Calculated properties

Na₂CoGaO₄ in C2/m was studied in r2SCAN, where its cell volume (Z = 2) equals 155.9 Å³.